Calculated properties

1. orthorhombic Gd2BeB2C2 [Cmmm, orthorhombic]: DFT (r2SCAN) total magnetic moment per formula unit 14.25 μB
2. tetragonal manganese iron hydride Mn2FeH2 [I4/mmm, tetragonal]: DFT (r2SCAN) total magnetic moment per formula unit 0.00 μB
3. Zr3Co3Ge2Si [P-62m]: DFT (PBEsol) (remark: doubtful; another spin order may be lower) total magnetic moment per formula unit 0.71 μB
4. TaNbMn [Imma]: DFT (PBEsol) (remark: another spin order may be lower) total magnetic moment per formula unit 0.63 μB
5. orthorhombic CdAl4As4S [Pmn2_1, orthorhombic]: hybrid DFT (HSE06) total magnetic moment per formula unit 0.00 μB
6. Sr3Cr2WO9 [P63/mmc]: DFT (r2SCAN) total magnetic moment per formula unit 0.00 μB
7. Li2Ti2WOF14 [I41/a]: r2SCAN+rVV10 total magnetic moment per formula unit 0.00 μB
8. orthorhombic intermetallic Mo5Fe3 [Cmmm, orthorhombic]: DFT (r2SCAN) (remark: another spin order may be lower) total magnetic moment per formula unit 6.50 μB
9. Ti6MoCo5 [Immm]: DFT (r2SCAN) total magnetic moment per formula unit 3.05 μB
10. orthorhombic titanium vanadium oxide TiVO4 [Pmn2_1, orthorhombic]: DFT (PBEsol) total magnetic moment per formula unit 1.00 μB
11. cubic intermetallic LiPt2 [Fd-3m, cubic]: DFT (r2SCAN) total magnetic moment per formula unit 0.00 μB
12. Na2PbHg3Cl12 [C2/m]: HSE06+D3 total magnetic moment per formula unit 0.00 μB
13. tetragonal intermetallic ScCo2Sn [P4/mmm, tetragonal]: DFT (r2SCAN) total magnetic moment per formula unit 0.00 μB
14. orthorhombic barium silver chromium sulfide BaAg2CrS4 [I222, orthorhombic]: DFT (r2SCAN) total magnetic moment per formula unit 2.0 μB
15. tetragonal calcium tin sulfide CaSnS2 [P4/mmm, tetragonal]: r2SCAN+rVV10 total magnetic moment per formula unit 0.00 μB
16. tetragonal Sr3Cu2Sc2O5S2 [I4/mmm, tetragonal]: DFT (r2SCAN) total magnetic moment per formula unit 0.00 μB